DFT results

With DFT (r2SCAN), we obtain for Y₅Ag₂Bi (I4/mcm, tetragonal) a small-sphere absorption in water over the 400–700 nm range of 23 μm²/μm³ and a small-sphere absorption in water over the 700–1350 nm range of 7.0 μm²/μm³.
With r²SCAN+rVV10, we obtain for As₂Se₃ (arsenic selenide) (P3̄1c, trigonal) a small-sphere absorption in water over the 400–700 nm range of 7.9 μm²/μm³ and a small-sphere absorption in water over the 700–1350 nm range of 2.2 μm²/μm³.
With DFT (r2SCAN), we obtain for LiAg₂Al (Fm3̄m, cubic) a small-sphere absorption in water over the 400–700 nm range of 32 μm²/μm³ and a small-sphere absorption in water over the 700–1350 nm range of 0.71 μm²/μm³.
With DFT (r2SCAN), we obtain for MnRh₅Al₄ (P4/mmm, tetragonal) a small-sphere absorption in water over the 400–700 nm range of 17 μm²/μm³ and a small-sphere absorption in water over the 700–1350 nm range of 5.6 μm²/μm³.
With DFT (r2SCAN), we obtain for ErRuGa3 (Pm-3m) a small-sphere absorption in water over the 400–700 nm range of 13 μm²/μm³ and a small-sphere absorption in water over the 700–1350 nm range of 4.7 μm²/μm³.
Calculations on YCu₂Al₅ (Immm, orthorhombic) with DFT (r2SCAN) yield a small-sphere absorption in water over the 400–700 nm range of 8.9 μm²/μm³ and a small-sphere absorption in water over the 700–1350 nm range of 3.8 μm²/μm³.
Calculations on La₈SiTe₄S₃ (R3̄m, rhombohedral) with r²SCAN+rVV10 yield a small-sphere absorption in water over the 400–700 nm range of 16 μm²/μm³ and a small-sphere absorption in water over the 700–1350 nm range of 17 μm²/μm³.
With DFT (r2SCAN), we obtain for Sc₃Rh₂In₃ (P6̄2m, hexagonal) a small-sphere absorption in water over the 400–700 nm range of 18 μm²/μm³ and a small-sphere absorption in water over the 700–1350 nm range of 4.8 μm²/μm³.
Calculations on Nb₂VCo₃ (P6₃/mmc, hexagonal) with DFT (r2SCAN) yield a small-sphere absorption in water over the 400–700 nm range of 9.2 μm²/μm³ and a small-sphere absorption in water over the 700–1350 nm range of 3.2 μm²/μm³.
Calculations on IrPdB (Fdd2, orthorhombic) with DFT (r2SCAN) yield a small-sphere absorption in water over the 400–700 nm range of 16 μm²/μm³ and a small-sphere absorption in water over the 700–1350 nm range of 5.4 μm²/μm³.
Calculations on La₃AuC (P2₁/m, monoclinic) with DFT (r2SCAN) yield a small-sphere absorption in water over the 400–700 nm range of 21 μm²/μm³ and a small-sphere absorption in water over the 700–1350 nm range of 7.6 μm²/μm³.
Calculations on Cu₆SnGe (Pmm2, orthorhombic) with DFT (r2SCAN) yield a small-sphere absorption in water over the 400–700 nm range of 15 μm²/μm³ and a small-sphere absorption in water over the 700–1350 nm range of 6.0 μm²/μm³.
With DFT (r2SCAN), we obtain for Cu4ZnGe (Cmcm) a small-sphere absorption in water over the 400–700 nm range of 19 μm²/μm³ and a small-sphere absorption in water over the 700–1350 nm range of 2.4 μm²/μm³.
With DFT (r2SCAN), we obtain for Ta₂Ru₅SnB₂ (P4/mbm, tetragonal) a small-sphere absorption in water over the 400–700 nm range of 7.3 μm²/μm³ and a small-sphere absorption in water over the 700–1350 nm range of 2.6 μm²/μm³.
With DFT (r2SCAN), we obtain for Ca₃Cu₇Al₂ (R3̄m, rhombohedral) a small-sphere absorption in water over the 400–700 nm range of 29 μm²/μm³ and a small-sphere absorption in water over the 700–1350 nm range of 3.1 μm²/μm³.
With DFT (r2SCAN), we obtain for La₂Ni₄CuSb₃ (P4̄m2, tetragonal) a small-sphere absorption in water over the 400–700 nm range of 19 μm²/μm³ and a small-sphere absorption in water over the 700–1350 nm range of 7.2 μm²/μm³.